Calculated properties

When orthorhombic Fe2ReSi3 (Cmmm) is calculated with LDA, the E_form is -0.23 eV/atom.